{"formula": "RuYKH6", "sg": "F-43m, #216", "xc": "HSE06 hybrid DFT", "calculated VBM–CBM gap [eV]": 3.67}
{"formula": "NiIrMnV", "sg": "Pmmm, #47", "case": "+2% [100] uniaxial strain", "xc": "PBEsol+SOC", "remark": "doubtful", "electronic DOS in a window of about ±0.2 eV centered on the Fermi energy [states/eV per atom]": 0.984, "largest on-site spin moment [Bohr magnetons]": 2.543, "largest absolute orbital contribution to an atom's magnetic moment [Bohr magnetons]": 0.032}
{"formula": "cubic gallium arsenide", "case": "Fe_i, in the growth environment that most promotes this defect", "xc": "r²SCAN with HSE06 band edges", "formation energy for EF in the middle of the band gap [eV]": 2.42}
{"formula": "Pd2In3", "sg": "P-3m1", "case": "-1% uniaxial strain along [11-20]", "xc": "r2SCAN meta-GGA", "lowest optical phonon frequency at Γ (imaginary shown as negative) [cm⁻¹]": 90.82}
{"formula": "ordered Cu3In0.2Al0.8", "sg": "P4/mmm, #123", "xc": "r2SCAN meta-GGA", "plasma energy ħω_p [eV]": 7.87, "RMS Fermi velocity [×10⁵ m/s]": 10.3, "electrical resistivity times electron MFP [×10⁻¹⁶ Ω m²]": 8.52, "min. plasma freq. [eV]": 7.16, "largest principal plasma frequency [eV]": 8.20, "resistivity scaling figure of merit ρλ for the best axis [×10⁻¹⁶ Ω m²]": 7.96}
{"formula": "NaLi2N2H3", "sg": "Pm, #6", "xc": "r²SCAN shifted to the HSE06 gap", "calculated absorption onset relative to the band gap [eV]": 0.34, "direct absorption edge (α = 10 μm⁻¹) [eV]": 5.11, "direct absorption coefficient at 589 nm [per μm]": 0.00, "ideal PCE at 0.5 μm absorber thickness (direct transitions only) [%]": 5.8}
{"formula": "Zr2Pt2GaAl", "sg": "P-6m2", "case": "neutral Al vacancy, 36-atom cell, from the pure elements", "xc": "MACE-MPA-0 (machine-learned potential)", "energy of formation [eV]": 2.31}
{"formula": "Co5SiB2", "sg": "I4/mcm, #140", "xc": "r2SCAN meta-GGA", "colour parameter L*": 78, "CIELAB a*": 0.00, "b*": 3, "CIELAB chroma": 3}
{"formula": "rhodium diarsenide (RhAs2)", "sg": "P21/c, #14", "case": "bands: hse06, direction: fastest, kelvin: 300, field: 100, length: 50, screening: 0.001", "xc": "ensemble Monte Carlo (on r²SCAN's valleys corrected by HSE06, with an input set by hand)", "remark": "with an input chosen by hand", "drift velocity of electrons in an electric field of 100 kV/cm [10⁷ cm/s]": 0.17, "average electron energy at 100 kV/cm [eV]": 0.060, "electron v_avg from x = 0 to 50 nm under an applied field of 100 kV/cm [10⁷ cm/s]": 0.16, "longitudinal electron mobility (∥ E, Monte Carlo) [cm²/(V s)]": 31}
{"formula": "YLaSe3", "sg": "Cmcm, #63", "case": "(023) surface plane", "xc": "r²SCAN+rVV10", "surface energy σ [J/m^2]": 0.76}
{"formula": "c-BN (110) deposited on ML HfS2", "xc": "r²SCAN+rVV10", "remark": "this method missed its lab check", "bulk static dielectric constant of the film material along the film normal": 6.94, "ion-clamped dielectric constant of the film's bulk crystal perpendicular to the film plane": 4.47}
{"formula": "Al0.37Zr0.32Ge0.31O1.815 glass", "xc": "r²SCAN with HSE06's shift", "remark": "a learned potential made the glass", "calculated Tauc bandgap Eg [eV]": 5.268, "real part of the refractive index at 633 nm": 1.851}
{"formula": "NpCsTe2Cl", "sg": "P21/m, #11", "xc": "r²SCAN+rVV10", "hull distance [meV/atom]": 116, "cohesive energy Ec [eV atom⁻¹]": 3.95, "density [g cm⁻³]": 5.61, "formation energy E_f calculated with spin–orbit coupling (SOC) [eV atom⁻¹]": -1.535}
{"formula": "W16Sc15SbN48", "sg": "R3, #146", "xc": "r²SCANh", "enthalpy of formation [eV atom⁻¹]": -1.01}
{"formula": "VScAs", "sg": "Pnma, #62", "xc": "r2SCAN meta-GGA", "C44 [GPa]": 102, "C55 [GPa]": 75.7, "C66 [GPa]": 115}
{"formula": "C6H4Cl3CsN2O3", "sg": "P21/m, #11", "xc": "r²SCAN+rVV10", "shortest Cs–O distance [Å]": 3.09}
{"formula": "Co4Ca7Na5N12", "sg": "Pm, #6", "xc": "DFT (PBEsol)", "B0 [GPa]": 73}
{"formula": "Cu4NiY5", "sg": "P4/mmm, #123", "xc": "r2SCAN meta-GGA", "real part ε1 of the complex permittivity for 633 nm light": -3.0, "imaginary part of the dielectric function at 633 nm": 6.7}
{"formula": "CdGeAsP", "sg": "Cc, #9", "case": "hole carriers", "xc": "HSE06 + spin-orbit coupling", "largest ratio of power factor to scattering time at 300 K with a thermopower of at least 100 μV/K in magnitude [×10¹⁰ W/(m K² s)]": 5.4, "largest ratio of power factor to scattering time at 600 K with a thermopower of at least 100 μV/K in magnitude [×10¹⁰ W/(m K² s)]": 29}
{"formula": "CdZn3P8", "sg": "C2", "case": "(001) surface", "xc": "r²SCAN+rVV10", "surface semilocal IP [eV]": 4.62, "surface electron affinity Eea calculated with a semilocal XC functional [eV]": 3.17}
{"formula": "Ga9Ir2Ba", "sg": "P6/mmm, #191", "xc": "r2SCAN meta-GGA", "density of states at the Fermi level [per eV per atom]": 0.15}
{"formula": "PbSb2Po4", "sg": "R-3m, #166", "xc": "r²SCAN+rVV10", "atomic volume [Å³/atom]": 34.9}
{"formula": "Tl4BiPa3O12", "sg": "Im-3m", "xc": "r2SCAN meta-GGA", "hull distance [meV/atom]": 53, "cohesive energy Ec [eV atom⁻¹]": 5.62, "density [g cm⁻³]": 9.72, "formation energy E_f calculated with spin–orbit coupling (SOC) [eV atom⁻¹]": -2.381}
{"formula": "CrY2O6", "sg": "C2/c, #15", "xc": "HSE06 hybrid DFT", "calculated lowest direct bandgap [eV]": 3.14, "calculated Eg (with SOC) [eV]": 3.14}
{"formula": "Zr2NiSrN4", "sg": "Cmcm, #63", "xc": "r2SCAN meta-GGA", "3d orbital population per Ni atom (occupied states)": 8.4, "occupied Ni 3d band centre relative to EF [eV]": -3.01, "4d orbital population per Zr atom (occupied states)": 2.2, "occupied Zr 4d band centre relative to EF [eV]": -3.84, "2p orbital population per N atom (occupied states)": 4.3, "occupied N 2p band centre relative to EF [eV]": -3.60}
{"formula": "TaP (101) deposited on cubic TaN (100), fit 2", "xc": "r²SCAN+rVV10", "work of separation per unit area [J/m^2]": 2.88, "shortest distance across the interface [Å]": 2.37, "junction contact potential [eV]": 1.61}
{"formula": "Y3K4SbSe8", "sg": "R-3m, #166", "case": "600 K", "xc": "r²SCAN+rVV10", "lattice heat conductivity [W m⁻¹ K⁻¹]": 1.4, "lattice thermal conductivity κ_pure of isotopically pure material [W m⁻¹ K⁻¹]": 1.4, "lattice thermal conductivity of a polycrystal with 100 nm grains [W m⁻¹ K⁻¹]": 1.3, "lattice thermal diffusivity αL [mm²/s]": 0.99, "CV per unit volume [MJ/(m³ K)]": 1.43, "anharmonic phonon line width in % of frequency (heat-capacity-weighted average)": 4.1}
{"formula": "Pd2PrGe", "sg": "Pnma, #62", "xc": "r2SCAN meta-GGA", "volume-specific absorption cross-section σ_abs/V of a small sphere in H₂O (400–700 nm) [μm²/μm³]": 16, "volume-specific absorption cross-section σ_abs/V of a small sphere in H₂O (700–1350 nm) [μm²/μm³]": 4.5}
{"formula": "Ir12RuFe3", "sg": "P4/mmm, #123", "xc": "r2SCAN meta-GGA", "total DOS at the Fermi energy calculated with SOC [per eV per atom]": 0.84, "cohesive energy including spin-orbit coupling [eV atom⁻¹]": 6.13}
{"formula": "AlCu3", "sg": "P63/mmc, #194", "xc": "MACE-MPA-0 (machine-learned potential)", "atomic volume [Å³/atom]": 12.5}
{"formula": "inverse spinel nickel cobaltite", "sg": "Imma, #74", "xc": "r²SCAN+U", "C11 [GPa]": 305, "C12 [GPa]": 119, "C13 [GPa]": 192, "C22 [GPa]": 335, "C23 [GPa]": 165, "C33 [GPa]": 252}
{"formula": "Ga2Ni9Mo", "sg": "P4/mmm, #123", "case": "neutral v_Mo, 48-atom supercell, elemental reference states", "xc": "DFT (PBEsol)", "energy of formation [eV]": 2.07}